Within LDA, a neutral strontium vacancy defect (Vac(Sr)) (site 2 of 2) in rhombohedral AlAuSr2 in R3m (52-atom cell) is found to have a density of states N(E) averaged over approximately EF ± 0.4 eV of 0.757 states/eV per atom.
Within r2SCAN, cubic Cu4Se3 in Fd-3m is found to have an imaginary part of the interband dielectric function at 3 eV of 4.9 and an imaginary part of the interband dielectric function at 5 eV of 7.5.
orthorhombic CsO4PPb in Pnma (at 300 K) was studied in r2SCAN, where its lattice heat conductivity equals 0.76 W/m-K, its κL (isotopically pure) equals 0.76 W/m-K, its phonon thermal conductivity κph in grains of size 100 nm equals 0.70 W/m-K, its thermal diffusivity of the lattice equals 0.45 mm²/s and its CV equals 1.69 MJ/(m³ K).
Within r2SCAN, orthorhombic Au2CuZn3 in Cmmm is found to have a DOS at the Fermi level of 0.24 per eV per atom.
Within HISS, trigonal Nb2W in P-3m1 is found to have a density of states N(E) averaged over approximately EF ± 0.4 eV of 0.745 states/eV per atom and a highest phonon frequency at q = 0 for the cell used in the calculation of 264.1 cm-1.
Within r²SCAN shifted to the HSE06 gap, NaAgO in I4/mmm is found to have a refractive index n (λ → ∞) of 2.05, an electronic part of the relative permittivity (εel) of 4.20, an index of refraction at 589 nm of 2.17, a zero-frequency electronic birefringence Δn(0) of 0.145, a Δn at 589 nm of 0.187 and a direct absorption edge (α = 1 μm⁻¹) of 2.66 eV.
Within r2SCAN, rhombohedral N12NpPa6 in R-3 is found to have a 6d orbital population per Pa atom (occupied states) of 1.9, a protactinium 6d band centre (filled states only, valence band top at zero) of -3.10 eV, a 5f orbital population per Pa atom (occupied states) of 1.5, a protactinium 5f band centre (filled states only, valence band top at zero) of -1.56 eV, a 6d orbital population per Np atom (occupied states) of 1.8 and a neptunium 6d band centre (filled states only, valence band top at zero) of -3.14 eV.
Within r2SCAN, trigonal C2Cs2Pd in P-3m1 (at 300 K) is found to have a 50% quantile of the κL-weighted phonon frequency distribution of 99 cm-1 and a 90% quantile of the κL-weighted phonon frequency distribution of 224 cm-1.
Within r2SCAN, hexagonal Pr2Zn17 in P63/mmc is found to have a 5d orbital population per Pr atom (occupied states) of 3.4, an occupied Pr 5d band center relative to the Fermi level of -2.05 eV, a 3d orbital population per Zn atom (occupied states) of 10 and an occupied Zn 3d band center relative to the Fermi level of -7.68 eV.
Within LDA, trigonal Fe7Mn2 in P-31m (remark: not the ground state; doubtful: it includes the strain energy of another functional's geometry) is found to have a ΔEf of -0.08 eV atom⁻¹.
A15 Mo3Si in Pm-3n (at 600 K) was studied in r2SCAN, where its third-order anharmonic force in classically sampled thermal configurations as a percent of the harmonic force equals 13, its percentage share of four-phonon interactions in the scattering of heat-conducting phonons equals 5 and its percent of lattice heat conduction due to interband phonon tunneling equals 3.
Ti2Ta3W2 in C2/m was studied in r2SCAN, where its principal EFG component Vzz at the Ti site equals -0.76 ×10²¹ V/m², its EFG asymmetry parameter η at the Ti site equals 0.77, its magnitude of CQ(Ti) equals 4.55 MHz, its maximum titanium nuclear quadrupole resonance (NQR) frequency equals 0.912 MHz, its principal EFG component Vzz at the W site equals 10.5 ×10²¹ V/m² and its EFG asymmetry parameter η at the W site equals 0.34.